Computed values

With r²SCAN, we obtain for Li$_{2}$SnTeO$_{6}$ (space group Pnn2) a square of the largest thickness-shear coupling factor k of 3.4 %, a maximum effective transverse piezoelectric coefficient e$_{31}$,f of 0.62 C m⁻² and a maximum thin-film energy harvesting figure of merit of 3.2 GPa.

With r²SCAN, we obtain for Ca3Ga3SbSi2O14 (space group P321) a band gap pressure coefficient of 55.2 meV/GPa, a computed volume deformation potential of the band gap a$_{V}$ of -6.35 eV, a computed direct band gap deformation potential ∂E$_{g}$,dir/∂ln V of -6.21 eV and a bulk modulus of 115 GPa.

With r²SCAN, we obtain for RuPtGaAl (space group F$\bar{4}$3m) a density of states at the Fermi level with spin-orbit coupling of 0.32 per eV per atom.

Calculations on Li4TaN3 (space group Ibca) with r²SCAN yield an avg. on-site spring constant k of Li of 78 N/m, an avg. on-site spring constant k of Ta of 645 N/m and an avg. on-site spring constant k of N of 249 N/m.

With r²SCAN, we obtain for HfZr$_{3}$Mo$_{4}$N$_{4}$ (space group I4mm) a mass density of 9.226 g/cm3, an average nearest-neighbour interatomic distance of 2.230 Å, an a-axis lattice constant of 4.528 Å, a c-axis length of 15.66 Å and an average Mo-site bond length (first coordination sphere) of 2.211 Å.

Calculations on CoFeCm2O6 (space group P21/c) with r²SCAN+U yield a total moment μ$_{tot}$ of 9 μB per formula unit and a magnetization of 0.93 T.

Calculations on C4H8N3O4P (space group P1) (at 1.5 GPa) with HSE06+D3 yield a distance from phosphorus to the furthest atom in its first coordination sphere of 1.563 Å and a ΔV/V$_{0}$ of -7.508 %.

Calculations on F on Te's site in Rb5LiO2Te (space group P4/mmm) with HSE yield a (+/0) donor level above the valence band of 1.65 eV and a (+/0) donor level below the conduction band of 0.31 eV.

With r²SCAN, we obtain for Ba$_{5}$Tm$_{8}$Zn$_{4}$O$_{21}$ (space group I4/m) (remark: 4f levels left out) an energy above the ground-state hull of 0.0 meV/atom and a mass density of 8.41 g/cm3.

With HSE, we obtain for SrAm$_{2}$Ti$_{2}$O$_{7}$ (space group I4/mmm) a computed smallest direct band-gap energy E$_{g}$,dir of 0.74 eV.

Calculations on Sc2RhZn3 (space group R-3m) with r²SCAN yield a Sc 3d orbital occupancy per atom of 2.0, a Sc 3d-band center vs. E$_{F}$ (occupied states) of -1.81 eV, a Rh 4d orbital occupancy per atom of 8.6, a Rh 4d-band center vs. E$_{F}$ (occupied states) of -2.70 eV, a Zn 3d orbital occupancy per atom of 9.9 and a Zn 3d-band center vs. E$_{F}$ (occupied states) of -7.43 eV.

Calculations on Ba$_{5}$Zn$_{4}$Ga (space group P4/mmm) with r²SCAN yield a Ba 5p orbital occupancy per atom of 6.0, a Ba 5p-band center vs. E$_{F}$ (occupied states) of -14.05 eV, a Zn 3d orbital occupancy per atom of 10, a Zn 3d-band center vs. E$_{F}$ (occupied states) of -7.24 eV, a Ga 4s orbital occupancy per atom of 1.7 and a Ga 4s-band center vs. E$_{F}$ (occupied states) of -5.52 eV.

With r²SCAN with HSE06 band edges, we obtain for a N-for-S substitution ($\mathrm{N_{S}}$) in SrLuCuS$_{3}$ (space group Cmcm) (4c (0, 0.93, 0.25)) (remark: further charges may be stable) a (0/−) acceptor level above the valence band of 0.46 eV and a (0/−) acceptor level below the conduction band of 1.80 eV.

With r²SCAN with HSE06 band edges, we obtain for crystalline Zr3HfC4 on amorphous ZrO2 with 2 O/nm² between them (remark: a learned potential made the glass; doubtful) a Φ$_{Bp}$ of 4.289 eV.

With mBEEF, we obtain for BeHg$_{4}$Te$_{5}$ (space group I$\bar{4}$) a heat of formation of -0.28 eV per atom.

With r²SCAN+U, we obtain for Ba$_{2}$LaCo$_{2}$TaO$_{8}$ (space group P2/m) a Co 3d orbital occupancy per atom of 7.2, a cobalt 3d band centre (filled states only, valence band top at zero) of -3.11 eV, a Ta 5d orbital occupancy per atom of 2.3, a tantalum 5d band centre (filled states only, valence band top at zero) of -5.33 eV, an O 2p orbital occupancy per atom of 5.1 and an oxygen 2p band centre (filled states only, valence band top at zero) of -3.38 eV.

Calculations on BaAu$_{2}$(SO$_{4}$)$_{4}$ (space group C2/m) with HSE yield a computed smallest direct band-gap energy E$_{g}$,dir of 3.59 eV, a bandgap calculated with spin–orbit coupling (SOC) of 3.65 eV and a computed lowest direct bandgap including spin-orbit interaction of 3.67 eV.

With HSE06+D3, we obtain for C13H9BrN2O2S (space group P21/c) a computed direct band gap of 2.836 eV.

With r²SCAN, we obtain for Ca(N$_{3}$)$_{2}$ (space group Fddd) a frequency of the strongest IR mode of 2181 cm⁻¹, an absolute infrared intensity of the most intense band of 2209 km/mol, a combined IR intensity of all vibrational modes of 4582 km/mol and a frequency of the highest polar LO mode of 2258 cm⁻¹.

With r²SCAN, we obtain for Zr$_{8}$O$_{3}$N$_{2}$ (space group C2/m) (remark: metallic, and in good metals electrons carry most of the heat) an electronic thermal conductivity from the Wiedemann–Franz law at room temperature of 6.3 W/mK, a Pugh's ductility index (B/G) of 1.77, a P-wave velocity V$_{P}$ of 6.81 km/s, a shear wave velocity of 3.87 km/s, a Debye velocity of 4.30 km/s, a Debye temperature (Θ$_{D}$) of 521 K and a glass limit of κ$_{lat}$ of 1.3 W/mK.

Calculations on a neutral Fr vacancy ($\mathrm{V_{Fr}}$) in Fr$_{3}$Bi$_{2}$Cl$_{9}$ (space group P$\bar{3}$m1) (Wyckoff 1a, (x, y, z) = (0, 0, 0), Fr-rich chemical potentials) with r²SCAN+rVV10 yield an energy of formation of 5.39 eV.

With r²SCAN, we obtain for Rb2Al(IO3)6 (space group R-3) a net spin moment μ$_{S}$ from a spin-orbit calculation of 0.73 μB per formula unit.

With r²SCAN+rVV10, we obtain for CoNbTe$_{2}$ (space group P2$_{1}$/c) a ρλ along the worst axis of 127 ×10⁻¹⁶ Ω m².

Calculations on a Li-for-Ca substitution ($\mathrm{Li_{Ca}}$) in orthorhombic CaF$_{2}$ with r²SCAN with HSE06 band edges yield an emission FWHM at room temperature for electron capture in charge state 0 of 1.07 eV.